First-principles data

Compound	Symmetry	System	lab value	Functional	Remark	Result
CsKNaAs	P-3m1	-	-	r2SCAN+rVV10	-	number of 5p electrons per cesium atom in filled states 5.9; band center ε_5p − E$_{VBM}$ of occupied Cs states -9.67 eV; number of 3p electrons per potassium atom in filled states 6.0; band center ε_3p − E$_{VBM}$ of occupied K states -14.57 eV; number of 4s electrons per arsenic atom in filled states 1.8; band center ε_4s − E$_{VBM}$ of occupied As states -8.42 eV
Sc$_4$InS$_2$	Cmcm, #63	-	-	DFT-r2SCAN	-	shear modulus of elasticity 47.3 GPa; Young's modulus E 120 GPa; Poisson ratio 0.27; crystal density 4.13 g/cm^3; bulk modulus B 86.3 GPa; A^U 0.71
Mg$_2$Mn$_3$O$_8$	P6$_3$mc, #186	-	-	DFT-r2SCAN	doubtful: the cells may differ in a second way, such as a distortion that only some of them made, so their differences needn't come from the stated change	lowest Γ-point phonon frequency excluding acoustic modes (imaginary reported as negative) 94.91 cm⁻¹
NaAlSi$_2$O$_6$ jadeite	-	n-type carriers	-	r2SCAN + SOC	-	maximum power factor divided by relaxation time at 300 K 2.8 ×10¹⁰ W/(m K² s); maximum power factor divided by relaxation time at 600 K 7.7 ×10¹⁰ W/(m K² s); maximum power factor divided by relaxation time at 900 K 14 ×10¹⁰ W/(m K² s)
WMo$_3$Se$_4$S$_4$	P3m1, #156	600 K	-	r2SCAN+rVV10	-	κ$_L$,a 34 W/(m·K); lattice thermal conductivity κ$_l$ in the b direction 34 W/(m·K); κ$_L$ along c 0.51 W/(m·K)
ScSbS$_3$	P2$_1$/m, #11	-	-	DFT-HSE06	-	formation enthalpy -1.2 eV/atom
cubic K$_2$Sn$_2$O$_3$	-	(211) surface plane, top layer KSn (out of KSnO), then 2 O, from the bulk band edges	-	DFT-r2SCAN	-	VBM depth below vacuum 3.4 eV
Na2LiGaAs2	Cmce	(010) surface, ending in Na over As, from the bulk band edges	-	DFT-r2SCAN	-	surface electron affinity (EA) 1.4 eV
Ti2In5	-	(100) film, about 10 Å thick	-	DFT-PBEsol	doubtful: the cells may be in different spin or electronic states, so their differences needn't come from the stated change	electronic DOS in a window of about ±0.2 eV centered on the Fermi energy 0.972 states/eV per atom
SrAuAg	P-6m2, #187	(11-20) surface plane, d$_{slab}$ = 11.8 Å	-	DFT-HSE06	doubtful	electronic DOS in a window of about ±0.2 eV centered on the Fermi energy 0.224 states/eV per atom
non-crystalline Al$_2$SiO$_5$	-	C in an interstitial position, site-averaged	-	DFT-HSE06	this method missed its lab check; a learned potential made the glass; HSE06 spreads holes too much in silica; often inside a band	E$_{vert}$(0→-1) referenced to the valence band maximum 5.92 eV; E$_{CBM}$ − ε$_{vert}$(0→-1) -0.18 eV; E$_{vert}$(-1→-2) referenced to the valence band maximum 6.72 eV; E$_{CBM}$ − ε$_{vert}$(-1→-2) -0.98 eV
La$_3$FeBi	R3m, #160	-	-	r2SCAN+rVV10	-	V$_{zz}$(La) 18.6 ×10²¹ V/m²; electric field gradient asymmetry η at the lanthanum nucleus 0.02; magnitude of C$_Q$(La) 92.5 MHz; position of the highest-frequency peak in the lanthanum NQR spectrum 19.8 MHz; V$_{zz}$(Fe) -1.01 ×10²¹ V/m²; electric field gradient asymmetry η at the iron nucleus 0.00
Ca$_5$P$_3$H	P6$_3$/mcm, #193	-	-	DFT-r2SCAN	has imaginary modes	lowest phonon frequency ω$_{min}$ (imaginary shown as negative) -14 cm⁻¹; upper limit of the phonon spectrum 741 cm⁻¹; maximum longitudinal phonon frequency at the Gamma point 738 cm⁻¹
berndtite (tin disulfide)	P-3m1, #164	under biaxial strain of -0.8% in the (10-10) plane	unstrained SnS2 (CdI2 type (C6), P-3m1): smallest direct gap = 2.88 eV (direct transition, optical absorption)	r2SCANh	-	calculated lowest direct band-gap energy E$_{dir}$ 2.848 eV
PdCd2Ga	F-43m	-	-	DFT-r2SCAN	-	formation enthalpy -0.1 eV/atom
ScCu$_2$Si$_2$	I4/mmm, #139	-	-	DFT-r2SCAN	-	room-temperature resistivity 10 μΩ·cm